Calculated properties

| Formula | Symmetry | Method | Result |
|---|---|---|---|
| hexagonal Ba₃SrO₄ | P6₃/mmc | r2SCAN | volume of the unit cell 379.7 Å³; number of formula units Z 2; volume per atom 23.73 Å³ |
| orthorhombic CuPSe | Pnma | r2SCAN | volume of the unit cell (12 atoms) 232.1 Å³ |
| orthorhombic Hf₂ZrSiO₈ | Cmmm | PBEsol | volume of the unit cell (24 atoms) 269.4 Å³; volume per atom 11.22 Å³ |
| monoclinic BeB₂O₄ | P2₁ | PBE | volume of the unit cell (14 atoms) 101.6 Å³ |
| trigonal TiCoNi | P3̄m1 | r2SCAN | volume of the unit cell (Z = 2) 73.32 Å³ |
| trigonal Na₂ThP₂ | P3̄m1 | r²SCAN+rVV10 | volume of the unit cell (5 atoms) 121.5 Å³; volume per atom 24.31 Å³ |
| CaRu2S5O | Cm | HSE06 | volume of the unit cell (18 atoms) 299.8 Å³ |
| ScKSe2 | R3m | PBEsol | volume of the unit cell (hexagonal axes) 333.4 Å³; number of atoms in the cell 12; volume per atom 27.78 Å³ |
| orthorhombic Hf₅In₃ | Cmmm | HISS | volume of the unit cell 349.1 Å³; number of atoms in the cell 16 |
| Li6PbBi | P4/mmm | r²SCAN+rVV10 | volume of the unit cell (Z = 1) 147.4 Å³ |
| tetragonal Cs₅Sr₂Bi₃ | I4/mmm | PET-OMat-S (machine-learned potential) | volume of the unit cell (20 atoms) 1061 Å³; volume per atom 53.07 Å³ |
| Cs2HgI | Cmcm | BEEF-vdW | volume of the unit cell (Z = 4) 992.0 Å³ |
| orthorhombic BaLa₂In₂S₇ | Pbam | LDA | volume of the unit cell 553.4 Å³; number of formula units Z 2 |
| tetragonal Ba₂SrMg | P4/mmm | WC | volume of the unit cell (Z = 1) 191.5 Å³ |
| monoclinic Sc₆Te₂S₃ | C2/m | r2SCAN | volume of the unit cell 483.3 Å³; number of atoms in the cell 22 |
| trigonal GeSSe | P3m1 | PET-OMAD-S+D3(BJ) (machine-learned potential) | volume of the unit cell 58.20 Å³; number of atoms in the cell 3; volume per atom 19.40 Å³ |
| cubic MgY₃N | Pm3̄m | HSE06 | volume of the unit cell 116.2 Å³; number of formula units Z 1; volume per atom 23.25 Å³ |
| orthorhombic Zr₆Co₆Li₂Ni | Immm | PET-OMat-S (machine-learned potential) | volume of the unit cell (30 atoms) 465.6 Å³ |
| B2 RuGa | Pm3̄m | r²SCAN+rVV10 | volume of the unit cell (Z = 1) 26.72 Å³; volume per atom 13.36 Å³ |
| orthorhombic CrAm₂SbO₇ | Imma | r²SCAN+U | volume of the unit cell 557.9 Å³; number of formula units Z 4 |
| trigonal Zn₈Te₇S | P3m1 | PBEsol | volume of the unit cell 427.1 Å³; number of formula units Z 1 |
| tetragonal HfZrSb | I4/mmm | r2SCAN | volume of the unit cell 267.7 Å³; number of atoms in the cell 12 |
| cubic CsSnBr₃ | Pm3̄m | PBEsol | volume of the unit cell (Z = 1) 193.1 Å³; volume per atom 38.62 Å³ |
| trigonal GeSb₄Se₄ | P3̄m1 | r²SCAN+rVV10 | volume of the unit cell 248.5 Å³; number of formula units Z 1 |